First-principles data

Al4PAs3 [Pm, monoclinic] | GFN1-xTB (tight binding) | unit cell volume 172.1 Å³ | number of formula units Z 1 | volume per atom 21.51 Å³